Within DFT (r2SCAN), In2Ga3AlP6 (space group P3m1) is found to have a volume of the unit cell (Z = 1) of 264.9 Å³.

Mg2In5Ga (space group P4/mmm) was studied in DFT-PBE, where its conventional cell volume equals 196.9 Å³ and its number of formula units Z equals 1.

Within DFT (LDA), CoPtRh$_3$Al$_3$ (space group P4mm) is found to have a volume of the unit cell (Z = 1) of 101.9 Å³ and a volume per atom of 12.74 Å³.

Within DFT-PBE, OsAl (space group P4/nmm) is found to have a unit cell volume of 56.60 Å³ and a number of formula units Z of 2.

Within HSE06+D3, ZnScON (space group P3m1) is found to have a volume of the unit cell (Z = 1) of 44.92 Å³.

Within DFT (LDA), Rb$_2$SrSnIBr$_5$ (space group Pmmm) is found to have a unit-cell volume (10 atoms) of 390.3 Å³.

Within PET-MAD-S 1.6 (machine-learned potential), Si2GeSn (space group P3m1) is found to have a conventional cell volume of 97.20 Å³ and a number of atoms in the cell of 4.

Within DFT (r2SCAN), CaRhO$_3$ (space group Pbam) is found to have a unit-cell volume of 225.6 Å³ and a number of atoms in the cell of 20.

LiNiGa$_2$ (space group Fm$\bar{3}$m) was studied in SevenNet-0 (machine-learned potential), where its conventional cell volume (Z = 4) equals 207.4 Å³ and its volume per atom equals 12.96 Å³.

stannic oxide (SnO$_2$) (space group P6$_2$22) was studied in PET-OMat-S (machine-learned potential), where its volume of the unit cell (9 atoms) equals 208.3 Å³ and its volume per atom equals 23.15 Å³.

Pb$_3$Si$_4$Ge$_7$ (space group Cm) was studied in DFT-PBEsol, where its volume of the unit cell (28 atoms) equals 703.8 Å³ and its volume per atom equals 25.13 Å³.

InCrHf$_2$Se$_6$ (space group R$\bar{3}$) was studied in DFT (r2SCAN), where its unit cell volume (hexagonal axes) equals 866.4 Å³ and its number of atoms in the cell equals 30.